Calculated properties

r2SCAN gives Ru2CuSn in Fm-3m a calculated band-gap energy of 0.00 eV.
r²SCAN with HSE06 band edges predicts that a fluorine-on-oxygen substitution (F_O) in Ba2Ga6O11 in Pnnm, no. 58 (8h position, fractional coordinates 0.18, 0.55, 0.16) has a (+/-) thermodynamic transition level above the valence band edge of 4.14 eV and a (+/-) thermodynamic transition level below the conduction band edge of 0.39 eV.
r2SCAN predicts that Fe5Co in Cmmm, no. 65 has a maximum ρλ over the transport axes of 10.2 ×10⁻¹⁶ Ω m² and a spin polarization of the current of 59 %.
PET-MAD-S 1.6 (machine-learned potential) predicts that AgIn2GaF6 in P-3m1, no. 164 (remark: without LO-TO splitting) has a top zone-centre optical mode of 503 cm-1.
r2SCAN gives LiIO4 in P21/c an I–O nearest-neighbor distance of 1.77 Å and a Li–O nearest-neighbor distance of 2.00 Å.
r²SCAN+U gives Cs2Zn3NpF12 in R-3m, no. 166 a μ_0M of 0.11 T.
HSE06 gives a europium-on-silicon substitution (Eu_Si) in Si–N glass (42.9 at.% Si and 57.1 at.% N) (remark: this method failed its lab check in oxides; a learned potential made the glass) a standard deviation of the thermodynamic transition level ε(0/-1) with respect to the VBM, over sites of 0.36 eV and a standard deviation of the thermodynamic transition level ε(-1/-2) with respect to the VBM, over sites of 0.66 eV.
r2SCAN gives Nb4B2SnTe in P-6m2, no. 187 (remark: without LO-TO splitting) a top zone-centre optical mode of 619 cm-1.
PBE0 predicts that an aluminum-on-hafnium substitution neighboring a lanthanum-on-zirconium substitution (Al_Hf–La_Zr) in HfZrO4 in Pc, no. 7 (long-range-ordered alloy) (remark: Al_Hf–La_Zr(0) can rearrange into a lower defect; the host may rearrange around Al_Hf–La_Zr(0); Al_Hf–La_Zr can rearrange into a lower defect) has a pairing energy for Al_Hf^{0} + La_Zr^{0} ⇌ (Al_Hf-La_Zr)^{0} (> 0 is attractive) of 1.45 eV.
r²SCAN + spin-orbit coupling predicts that hole-type charge carriers in C8H6CdClN3O3S in P2_1, no. 4 has a largest ratio of power factor to scattering time at 300 K of 5.6 ×10¹⁰ W/(m K² s), a largest ratio of power factor to scattering time at 600 K of 5.9 ×10¹⁰ W/(m K² s) and a largest ratio of power factor to scattering time at 900 K of 5.5 ×10¹⁰ W/(m K² s).
r2SCAN gives Cu2(SeO3)2·H2O in P2_1/c, no. 14 a bulk modulus K of 46 GPa.
r2SCAN predicts that Au2CuGa in P4/mmm, no. 123 has an interband ε_2 at 3 eV of 11 and an interband ε_2 at 5 eV of 5.1.
r²SCAN + spin-orbit coupling predicts that Pd14CuAu in Amm2 has an orbital moment μ_L of Cu for b-axis magnetisation of 0.002 μB, an orbital moment μ_L of Au for b-axis magnetisation of 0.038 μB, a μ_orb of Cu (spins ∥ c) of 0.002 μB and a μ_orb of Au (spins ∥ c) of 0.026 μB.
r²SCAN+rVV10 with HSE06 band edges predicts that the NiWO4(120) [P2/c]/FeP2(010) [Pnnm] interface has a hole barrier from NiWO4 into FeP2 of -1.79 eV and an electron barrier from FeP2 into NiWO4 of 0.486 eV.
r2SCAN gives CsLiSeO4 in P31c, no. 159 a root-mean-square displacement of Cs along one axis at 298 K of 0.142 Å, a root-mean-square displacement of Li along one axis at 298 K of 0.136 Å, a root-mean-square displacement of Se along one axis at 298 K of 0.108 Å and a root-mean-square displacement of O along one axis at 298 K of 0.161 Å.
PBEsol predicts that NaBSiS4 in I-4, no. 82 (remark: without LO-TO splitting) has a top zone-centre optical mode of 641 cm-1.
r2SCAN predicts that Y7Mg in Fm-3m, no. 225 has a g(E_F) of 1.40 per eV per atom.
r²SCAN+rVV10 gives TlAtBr2 in R-3m, no. 166 a VB1–VB2 splitting of 0.00 eV.
r2SCAN predicts that Ta3ZnC2 in P63/mmc has an interband ε_2 at 0.5 eV of 28, an interband ε_2 at 0.75 eV of 38, an interband ε_2 at 1 eV of 33, an interband ε_2 at 1.25 eV of 29, an interband ε_2 at 1.5 eV of 32 and an interband ε_2 at 2 eV of 30.
rev-vdW-DF2 predicts that a two-dimensional (2D) nanosheet of Sc2BiSbTe6 in Pm, no. 6 (number of layers: 1) (remark: doubtful) has an E_vac − E_CBM of 4.78 eV.
r2SCAN gives TaVW2 in F-43m, no. 216 a Ta–V nearest-neighbor distance of 2.73 Å, a Ta–W nearest-neighbor distance of 2.73 Å and a V–W nearest-neighbor distance of 2.73 Å.
r²SCAN+D3(BJ)-ATM predicts that the (11-20) surface of Hg2ZnTe3 in P3m1 (4.5 Å film) has a VBM depth below vacuum of 5.33 eV.
r2SCAN predicts that ScHfMo4 in F-43m has a plasma frequency of 5.01 eV, a root mean square (RMS) electron velocity on the Fermi surface of 4.72 ×10⁵ m/s and a product of resistivity and mean free path of 10.4 ×10⁻¹⁶ Ω m².
r2SCAN predicts that Zr2FeNiSb2 in I-42d, no. 122 (T/K = 600) has a median free path of the heat carriers of 21 nm, a v_median of heat-carrying phonons of 2.9 km s⁻¹ and a median τ_ph (heat carriers) of 6.3 ps.
r²SCAN+rVV10 gives a Ba3SiO5(110) [I4/mcm]/Sr2Sn(100) [Pnma] junction a work of separation of 1.19 J/m2, a minimum atom–atom distance between film and substrate of 2.34 Å and a dipole potential step across the interface of -1.25 eV.
PBEsol gives CaCuFeP2 in I-4m2 (remark: not the ground state) a bulk modulus K of 106 GPa.
r2SCAN gives Zn4S3Te in R3m, no. 160 (uniaxial strain ε = -3% along [0001]) a volume per atom of 21.3 A^3/atom.
r2SCAN predicts that Cr5Ge3 in I4/mcm, no. 140 has a combined compliance S11 + S12 (0 K) of 5.33 1/TPa, a s13(0 K) of -1.50 1/TPa and a s33(0 K) of 7.90 1/TPa.
r2SCAN predicts that Hf10AuSn7 in P-31m, no. 162 has an average QTAIM atomic volume of Hf of 16.8 Å3, an average QTAIM atomic volume of Au of 24.0 Å3 and an average QTAIM atomic volume of Sn of 27.3 Å3.
r2SCAN predicts that LaRuSi in P4/nmm, no. 129 has a calculated band-gap energy of 0.00 eV.
r²SCAN+rVV10 predicts that CsTmZnSe3 in Cmcm, no. 63 (T/K = 300) has a κ_lat (a axis) of 2.7 W/mK, a lattice thermal conductivity κ_l in the b direction of 0.71 W/mK and a lattice part of the thermal conductivity along c of 1.6 W/mK.
r2SCAN predicts that the Mössbauer hyperfine parameters of 99Ru in LiV4Ru5 in P4/mmm, no. 123 has a mean IS (vs. metallic Ru) of 0.06 mm/s.